{"compound": "FeMn4Ni4", "space_group": "I4/mmm", "method": "BEEF-vdW", "remark": "not the ground state; doubtful", "total magnetic moment [μB per formula unit]": 0.45}
{"compound": "CoNiPd2", "space_group": "P-6m2", "method": "r2SCAN", "remark": "another spin order may be lower", "total magnetic moment [μB/formula unit]": 3.44}